W2RuCo [No. 123]; PET-OMat-S (machine-learned potential); volume per atom 14 Å³/atom
ZnAl2GeN4 [Pmn21]; DD-RSH-CAM with spin-orbit coupling; theoretical E_g 5.1 eV